With r²SCAN+SOC, we obtain for BaCaPF (P4/nmm) a volume of the unit cell (Z = 2) of 206.4 Å³.
Calculations on Sc2Mo3Ge4 (Pnma) with r²SCAN yield a unit cell volume (Z = 4) of 592.9 Å³ and a volume per atom of 16.47 Å³.
With CHGNet 0.3.0 (machine-learned potential), we obtain for YAgO2 (P63/mmc) a cell volume of 136.4 Å³ and a number of formula units Z of 2.
With GGA-PBE, we obtain for ordered SrZr0.5Ti0.5O3 (Pmm2) a unit cell volume of 136.2 Å³, a number of atoms in the cell of 10 and a volume per atom of 13.62 Å³.